DFT results

compound & space group & case & functional & remark & result \\
\hline
ScCuSi & P-62m, hexagonal & - & r2SCAN & - & formation energy per atom -0.70 eV/atom \\
AgCuScCl$_6$ & C2/c, monoclinic & - & r2SCAN+U & - & number of 4d electrons per silver atom in filled states 9.9; occupied Ag 4d band centre relative to the VBM -1.72 eV; number of 3d electrons per copper atom in filled states 9.4; occupied Cu 3d band centre relative to the VBM -3.83 eV; number of 3d electrons per scandium atom in filled states 1.5; number of 3p electrons per chlorine atom in filled states 5.5 \\
LiTlSnBr6 & P-31c & - & r2SCAN+rVV10 & - & number of 6s electrons per thallium atom in filled states 2.0; occupied Tl 6s band centre relative to the VBM -3.38 eV; number of 6p electrons per thallium atom in filled states 0.8; number of 5s electrons per tin atom in filled states 1.2; occupied Sn 5s band centre relative to the VBM -7.80 eV; number of 5p electrons per tin atom in filled states 1.9 \\
Cs2Sr(CO3)2 & R-3m & - & rev-vdW-DF2 & - & density 4.17 g/cm³; E$_{compound}$ − E$_{competing}$ phases 10 meV per atom \\
PaPdGeH & P3m1, trigonal & - & r2SCAN & - & valence-band hole effective mass within the ab plane 2.7 m_e; hole effective mass along c 0.48 m_e \\
ZrSe$_3$ & P2$_1$/m, monoclinic & N atom occupying a Se lattice site (NSe), site 2e at 0.61 0.25 0.83 & HSE06 & - & ε(+/0) − E$_v$ 0.04 eV; E$_c$ − ε(+/0) 1.00 eV; ε(0/-) − E$_v$ 0.46 eV; E$_c$ − ε(0/-) 0.58 eV \\
ErPd3Zn2 (10-12) & #194 & - & r2SCAN & - & workfunction 3.63 eV \\
CaRhGe$_2$ & C2/m, monoclinic & Cu atom occupying a Rh lattice site (CuRh), 1 in 8 & rev-vdW-DF2 & doubtful: it includes the strain energy of another functional's geometry & substitution energy E$_{sub}$ 0.60 eV \\
YBiSn2O7 & Imma & electrons & HSE06 with spin–orbit coupling & - & maximum PF/τ at 300 K 3.9 ×10¹⁰ W/(m K² s); maximum PF/τ at 600 K 10 ×10¹⁰ W/(m K² s); maximum PF/τ at 900 K 16 ×10¹⁰ W/(m K² s) \\
CsLiHgTe$_2$ & I-4m2, tetragonal & F atom occupying a Te lattice site (FTe) & HSE06 & further charges may be stable & ε(+/-) − E$_v$ 1.46 eV; E$_c$ − ε(+/-) 0.05 eV \\
InGa$_5$P$_3$As$_3$ & P3m1, trigonal & on the lattice of InGa5P3Sb3 & r2SCAN & - & lowest optical phonon frequency at Γ (imaginary shown as negative) 39.42 cm⁻¹ \\
Cs3V2Br9 & P63/mmc & - & r2SCAN+U+rVV10 & - & avg. Bader charge (Cs) 0.85 e; avg. Bader charge (V) 1.62 e; avg. Bader charge (Br) -0.65 e \\
rhombohedral KErTe$_2$(10-11)/orthorhombic indium phosphate (010) interface & - & - & r2SCAN+rVV10 with HSE06 band edges & 4f levels left out & valence band step from InPO$_4$ to KErTe$_2$ 3.56 eV; conduction band step from InPO$_4$ to KErTe$_2$ 0.675 eV \\
Cu$_2$CdGeTeSe$_3$ & Cm, monoclinic & valence-band holes & r2SCAN with spin–orbit coupling & The undoped crystal's own electrons and holes change the coefficient by 10 μV/K or more up to 10¹⁸ per cm³ at 300 K, up to 10¹⁹ at 600 K and up to 10²⁰ at 900 K, and the second set's often at heavier doping and lower temperature too. Those values, of which some even have their sign reversed, hang on the gap, and on giving electrons and holes the same relaxation time. r2SCAN usually makes a gap too narrow. HSE06 gives these bands a gap of 0.72 eV & thermopower S with 1e+18 carriers/cm³ at 600 K -85 uV/K; thermopower S with 1e+19 carriers/cm³ at 600 K 173 uV/K; thermopower S with 1e+20 carriers/cm³ at 600 K 220 uV/K; thermopower S with 1e+21 carriers/cm³ at 600 K 106 uV/K \\
HoAsS & Pnma, orthorhombic & - & r2SCAN & - & mean Bader atomic volume of holmium 14.9 Å3; mean Bader atomic volume of arsenic 22.0 Å3; mean Bader atomic volume of sulfur 24.3 Å3 \\
1L tin monosulfide on a cadmium(0001) electrode & - & - & r2SCAN+rVV10 & - & unrelaxed W$_{sep}$ 0.504 J/m²; sheet-to-surface distance 3.18 Å; work function Φ of the contact 3.931 eV; vacuum level with the sheet relative to that without it -0.080 eV \\
BaYO(BO3) & #174 & - & r2SCAN & - & density 4.92 g/cm³; E$_{compound}$ − E$_{competing}$ phases 49 meV per atom; cohesive energy E$_c$ 6.67 eV/atom \\
Ba$_9$In$_3$N$_2$ & P6$_3$/mmc, hexagonal & - & r2SCAN & - & formation energy per atom -0.54 eV/atom \\
TiNiP(100) surface & Pnma, orthorhombic & Ti termination above Ni & r2SCAN & - & workfunction 3.00 eV \\
rhombohedral Bi & - & substitutional Co impurity (CoBi), 1 in 32 & PBEsol & doubtful: it relaxed to a cell whose proportions differ from the given one's by over 8% & substitution energy E$_{sub}$ 1.73 eV \\
Ca$_2$Pd$_4$ZnSn$_3$ & P-4m2, tetragonal & - & r2SCAN & - & zz component of the Ca electric-field-gradient tensor in its principal axis system 0.43 ×10²¹ V/m²; EFG asymmetry (Ca) 0.49; Ca quadrupolar coupling constant C$_Q$ (absolute value) 0.424 MHz; highest-frequency Ca NQR line 0.089 MHz; zz component of the Zn electric-field-gradient tensor in its principal axis system 2.53 ×10²¹ V/m²; EFG asymmetry (Zn) 0.00 \\
Ba3CdTa2O9 & P-3m1 & (01-12) surface, ending in half a plane of O over BaTa, from the bulk band edges & r2SCAN & - & E$_{vac}$ − E$_{CBM}$ 1.68 eV \\
largely disordered LuNi on zirconia & - & - & r2SCAN & a learned potential made the glass; this method failed its lab check & metal gate effective work function 3.408 eV \\
RbGeP & R3m & - & HSE06+D3 & - & calculated E$_g$^dir 1.70 eV; calculated band gap including spin-orbit coupling 1.23 eV; density 4.13 g/cm³; E$_{compound}$ − E$_{competing}$ phases 47 meV per atom \\
C$_{18}$H$_{12}$CuS$_{12}$ & P-1, triclinic & - & r2SCAN+rVV10 & - & calculated bandgap energy 0.00 eV \\
Ba$_3$HfSe$_5$ & P-62m, hexagonal & - & r2SCAN & - & volume per atom 31.0 Å^3/atom \\
MnRe$_5$Cd$_2$Ge$_4$ & Cmmm, orthorhombic & - & r2SCAN & not the ground state; doubtful: the cell and its end members may not have kept one structure & energy relative to the composition-weighted average of Mn$_3$CdGe$_2$ and Re$_3$CdGe$_2$ in their P6/mmm forms -26.02 meV per atom \\
cubic ScAuSn(110) covered by tetragonal CdZnTe$_2$(100) [zincblende (110)] & - & - & r2SCAN+rVV10 & - & W$_{sep}$ 1.59 J/m²; minimum atom–atom distance between film and substrate 2.60 Å; interface dipole -0.11 eV \\
Cr$_6$C$_3$N & R3, rhombohedral & - & r2SCAN & - & saturation magnetization 0.36 T; spin polarization at the Fermi level -13 % \\
AgAlTeSe & I2$_1$2$_1$2$_1$, orthorhombic & F atom occupying a Te lattice site (FTe), in the growth that favours it most & r2SCAN+rVV10 with HSE06 band edges & - & charge-state +1 formation energy (E$_F$ at the VB maximum) 1.17 eV; charge-state 0 formation energy (E$_F$ at the VB maximum) 2.68 eV; charge-state -1 formation energy (E$_F$ at the VB maximum) 3.78 eV \\
Heusler Co2FeSn & Fm-3m & - & r2SCAN & - & density 9.17 g/cm³; E$_{compound}$ − E$_{competing}$ phases 59 meV per atom; cohesive energy E$_c$ 4.40 eV/atom; total density of states (TDOS) at E$_F$ 0.14 per eV per atom \\
Cs$_3$PuBr$_7$ & Cm, monoclinic & - & r2SCAN+rVV10 & - & DOS effective mass m$_d$* of the conduction band 16 m_e; CB effective density of states at 300 K 1.5e+21 cm⁻³; separation between the lowest conduction band and the next one of the same spin 0.31 eV; hole effective mass 31 m_e; valence band DOS mass 14 m_e; N$_v$ at 300 K 1.3e+21 cm⁻³ \\